Crystal & Symmetry & Method & Result \\
\hline
YMnSi & Pnma & DFT (PBEsol) & current-weighted electron mean free path at 300 K 1.7 nm; absolute value of the transport spin polarization 0.0 % \\
hexagonal GaMnPt & P6$_3$/mmc, #194 & DFT (PBEsol) & current-weighted electron mean free path at 300 K 10 nm; transport spin polarization P (majority minus minority) 47 % \\
Ge$_3$Mn$_5$ & P6$_3$/mcm, #193 & DFT (PBEsol) & current-weighted electron mean free path at 300 K 4.0 nm; transport spin polarization P (majority minus minority) 71 % \\
CaCo$_2$P$_2$ & I4/mmm, #139 & DFT (PBEsol) & current-weighted electron mean free path at 300 K 8.1 nm; transport spin polarization P (majority minus minority) -21 % \\
Ni$_2$Pd & I4/mmm, #139 & DFT (PBEsol) & current-weighted electron mean free path at 300 K 50 nm; transport spin polarization P (majority minus minority) 78 % \\
L21 Co$_2$GeMn & - & DFT (PBEsol) & current-weighted electron mean free path at 300 K 13 nm; transport spin polarization P (majority minus minority) 100 % \\